DFT results

| crystal | symmetry | system | method | result | experimental value |
|---|---|---|---|---|---|
| Fr2AgCl7 | I4/mmm | - | r2SCAN+rVV10 | E above hull 6 meV atom⁻¹; mass density 4.38 g/cc; SOC-corrected formation energy -1.230 eV atom⁻¹ | - |
| LaZrNi2P2 | P-3m1 | - | r2SCAN meta-GGA | B_0 144 GPa | - |
| CaMoO4 | I41/a | at 16 GPa | DFT (PBEsol) | electron effective mass 3.52 m_0 | - |
| orthorhombic Sc₂Mg₅Al | Amm2 | - | r2SCAN meta-GGA | R at λ = 450 nm 53 %; R at λ = 550 nm 60 %; R at λ = 633 nm 63 %; R at λ = 650 nm 63 % | - |
| orthorhombic Cs₄Mg₃Br₂Cl₈ | Cmce | - | r2SCAN meta-GGA | formation energy from the elements -2.21 eV atom⁻¹ | - |
| tetragonal CaFe₃O₄ | I4̄2m | - | r2SCAN meta-GGA | formation energy from the elements -1.74 eV atom⁻¹ | - |
| Sc2Rh6B | Fm-3m | - | HSE06 hybrid DFT | VRH Poisson's ratio 0.293; longitudinal wave speed c_L in a polycrystal 6.135 km s⁻¹; S-wave velocity of the polycrystalline material 3.322 km s⁻¹; Debye characteristic temperature from elastic data 459.2 K | - |
| TaNi2Cu | I4/mmm | on the lattice of HfNi2Cu | DFT (PBEsol) | magnetic moment per atom 0.00 μ_B/atom | - |
| InₓGa₁₋ₓN (x = 0.0625)/AlₓGa₁₋ₓN (x = 0.6875) interface on GaN(0001) | - | - | HSE06+SOC | conduction band offset E_c(Al₀.₆₈₇₅Ga₀.₃₁₂₅N) − E_c(In₀.₀₆₂₅Ga₀.₉₃₇₅N) 0.994 eV; theoretical band gap E_g of In₀.₀₆₂₅Ga₀.₉₃₇₅N 2.962 eV; theoretical band gap E_g of Al₀.₆₈₇₅Ga₀.₃₁₂₅N 4.447 eV | - |
| monoclinic ZnVP₂S₆ | C2 | - | spin-polarised G0W0 from HSE06 (with r2SCAN+U's spin-orbit coupling added) | conduction band edge spin splitting (HSE06+G0W0 with SOC) 0.00 eV; HSE06+G0W0 band gap with spin-orbit coupling 2.96 eV; HSE06+G0W0+SOC energy of the lowest empty d level relative to the conduction band minimum 0.77 eV | - |
| NaYbP2O7 | P21/c | - | r2SCAN meta-GGA | occupation n_2p per O atom 5.0; VBM-referenced center of mass of the occupied O 2p partial DOS -2.85 eV | - |
| ZnGa5Bi | P4/mmm | - | r2SCAN meta-GGA | imaginary part of the interband dielectric function at 0.5 eV 186; imaginary part of the interband dielectric function at 0.75 eV 121; imaginary part of the interband dielectric function at 1 eV 87; imaginary part of the interband dielectric function at 1.25 eV 68; imaginary part of the interband dielectric function at 1.5 eV 50; imaginary part of the interband dielectric function at 2 eV 21 | - |
| NbAl6 | C2/m | +1.6% uniaxial strain along [001] | PET-OMat-S (machine-learned potential) | average volume per atom 16.9 Å³/atom | - |
| TiNb3Pd8 | Immm | - | r2SCAN meta-GGA | average distance from Ti to its 10 nearest neighbors 2.755 Å | - |
| cubic triiron aluminide | Pm3̄n | - | DFT (PBEsol) | density of states within about 0.4 eV of the Fermi energy 0.755 states/eV per atom; degree of spin polarisation around E_F -1.55 %; largest local magnetic moment (spin contribution) 2.128 μ_B; magnetocrystalline anisotropy K per atom (K > 0 for an easy axis) 0.000 meV atom⁻¹; magnetocrystalline anisotropy energy density (positive for an easy axis) 0.000 MJ/m³; μ_orb of the most magnetic element 0.050 μ_B | Fe3Al (Fm-3m): magnetic anisotropy constant -0.008 MJ/m³ (298 K, annealed, fully ordered, 13.9 wt% Al); Fe3Al (bcc, CsCl superlattice): ordered moment 1.46 μB (for Fe, Fe I site) |
| hexagonal LiPd₂Ag₂ | P6₃/mmc | - | DFT (PBEsol) | B_0 116 GPa | - |
| Rb2TlSbF6 | R3 | - | r2SCAN shifted to the HSE06 gap | photon energy hν at the 1 per micron onset of direct absorption 5.37 eV; theoretical offset of the absorption onset above the band gap 0.38 eV; photon energy hν at the 10 per micron onset of direct absorption 5.63 eV; α at 589 nm (direct transitions only) 0.00 per μm; ideal solar conversion efficiency of a 0.5 micron thick PV cell without phonon-assisted absorption 0.0 % | - |
| orthorhombic Sc₃CoCu₂ | Cmmm | - | r2SCAN meta-GGA | magnetic moment per atom 0.04 μ_B/atom | - |
| tetragonal Y₂Ni₄GeSb₃ | P4̄m2 | - | r2SCAN meta-GGA | ⟨q_Bader⟩(Y) 1.73 e; ⟨q_Bader⟩(Ni) -0.48 e; ⟨q_Bader⟩(Ge) -0.29 e; ⟨q_Bader⟩(Sb) -0.42 e | - |
| hexagonal ordered WSe₁.₅S₀.₅ | P6̄m2 | - | r2SCAN+rVV10 | phonon contribution to the Helmholtz free energy (T = 50 K) 39 meV atom⁻¹; phonon contribution to the Helmholtz free energy (T = 100 K) 36 meV atom⁻¹; phonon contribution to the Helmholtz free energy (T = 200 K) 22 meV atom⁻¹; phonon contribution to the Helmholtz free energy (T = 298 K) -3 meV atom⁻¹; phonon contribution to the Helmholtz free energy (T = 600 K) -121 meV atom⁻¹; phonon contribution to the Helmholtz free energy (T = 1000 K) -335 meV atom⁻¹ | - |
| orthorhombic K₃LuSb₂ | Ibam | for T = 300 K | r2SCAN+rVV10 | κ_L 0.77 W/(m·K); isotopically pure lattice thermal conductivity 0.77 W/(m·K); κ_L at 100 nm grain size 0.62 W/(m·K); lattice component of thermal diffusivity 0.77 mm²/s; C_V 1.00 MJ/(m³ K); heat-capacity-weighted mean anharmonic linewidth relative to frequency (%) 3.9 | - |
| rhombohedral Ba₂Pt₃SbO₁₂ | R3̄m | - | r2SCAN meta-GGA | magnetic moment per atom 0.17 μ_B/atom | - |
| KSmB12 | Fm-3m | (111) surface | DFT (PBEsol) | surface energy γ 2.06 J m⁻² | - |
| orthorhombic TlNbB₂O₆ | Pna2₁ | - | r2SCAN meta-GGA | theoretical energy band gap 3.91 eV | - |